Simulation summary

Within DFT (r2SCAN), V6InSb in Pm-3 (remark: The state that began with all its spins parallel has moments of quite other sizes, and lies 49 meV per spin above this order in r2SCAN, which is far less than in the model. So its spins don't follow the model, and none of these values can be relied on) is found to have a mean spins with what they induce (V) of 1.68 μB. Within DFT (r2SCAN), orthorhombic ZrMoMn in No. 74 is found to have a mean spins with what they induce (Mn) of 1.69 μB. Within r2SCAN+U, NaCoZr2F11 in C2/m is found to have a mean spins with what they induce (Co) of 3 μB. double perovskite La2ZnMnO6 was studied in r2SCAN+U, where its mean spins with what they induce (Mn) equals 3 μB. Within DFT (r2SCAN), tetragonal Y2CoNiC in No. 123 is found to have a mean spins with what they induce (Co) of 0.74 μB. orthorhombic Na2MnTe2 in No. 72 was studied in DFT (r2SCAN), where its mean spins with what they induce (Mn) equals 4.8 μB. Within DFT (r2SCAN), trigonal BiZrIrO6 in No. 163 is found to have a mean spins with what they induce (Ir) of 1.98 μB. Within r2SCAN+U+rVV10, FeThBr6 in C2/c is found to have a mean spins with what they induce (Fe) of 4 μB. tetragonal SrVH2O in No. 140 was studied in DFT (r2SCAN), where its mean spins with what they induce (V) equals 2.9 μB. MgPdRh2O6 in Cmmm was studied in DFT (r2SCAN), where its mean spins with what they induce (Rh) equals 0.82 μB. cubic NaSrCrH6 in No. 216 was studied in DFT (r2SCAN), where its mean spins with what they induce (Cr) equals 3 μB. Within DFT (r2SCAN), MoOF in C2/m is found to have a mean spins with what they induce (Mo) of 2.92 μB.